Calculated properties

the zirconium tin oxide ZrSnO4 [C2/c] was studied in PBEsol, where its cell volume V (Z = 4) equals 273.3 Å³. AsBiRb6S8 [P-43m] was studied in HSE06, where its cell volume V (Z = 1) equals 534.3 Å³ and its volume per atom equals 33.40 Å³. Within r2SCAN, CsKMg2Sb2 [P4mm] is found to have a cell volume V of 210.4 Å³, a number of formula units Z of 1 and a volume per atom of 35.07 Å³. the Mg-Ga-Al compound MgGaAl [F-43m] was studied in r2SCAN, where its cell volume V equals 237.5 Å³, its number of formula units Z equals 4 and its volume per atom equals 19.79 Å³. Within HSE06+D3, L21 GeRu2V is found to have a cell volume V of 204.8 Å³, a number of formula units Z of 4 and a volume per atom of 12.80 Å³. Within r2SCAN, the Mn-Zn compound Mn3Zn [Cmcm] is found to have a cell volume V (16 atoms) of 231.7 Å³. Within PBE, RbZnSb [P-6m2] is found to have a cell volume V (Z = 1) of 104.6 Å³ and a volume per atom of 34.87 Å³. NaSiB3 [R-3m] was studied in r2SCAN, where its cell volume V (hexagonal axes) equals 353.7 Å³, its number of formula units Z equals 6 and its volume per atom equals 11.79 Å³.